amorphous Al25Hf12.5O62.5, In replacing Hf | HSE06 (remark: this method missed its lab check; a learned potential made the glass; often inside a band) | site-to-site standard deviation of the vertical transition level (-2 → -3) relative to the valence band maximum 0.64 eV
Ba2 Ir1 Mn1 O6 (Fm-3m), at 300 K | r²SCAN+U | phonon frequency at which cumulative κ_lat reaches 50% of the total 73 cm^-1 | phonon frequency at which cumulative κ_lat reaches 90% of the total 195 cm^-1
Ni12B5As (Immm) | r2SCAN | Re εr at 633 nm wavelength -6.2 | ε2 at 633 nm 19
Mg(0001) (P63/mmc) on YInO3(11-20) (P63cm) | r²SCAN+rVV10 | minimum interfacial distance 1.93 Å | potential step due to the interface dipole 0.655 eV
Cu2GeTe3(010) (Imm2) on GaSb(110) (F-43m) | r²SCAN+rVV10 (remark: this method failed a lab check: work of separation) | W_sep 1.02 J m⁻²
Ca2 Mg3 Pd1 (R-3m) | r2SCAN | energy width ΔE of the hyperbolic window 0.00 eV | average interband ε₂ between 800 and 2500 nm 34
Li1 Na1 O4 Te1 (I-4), +2.4% uniaxial strain along [110], other dimensions held | r2SCAN | softest optical mode frequency at q = 0 (negative if unstable) 140.6 cm^-1
Au1 Pt2 Rh1 (P4mm) | r2SCAN | density of states at the Fermi level with spin-orbit coupling 0.92 per eV per atom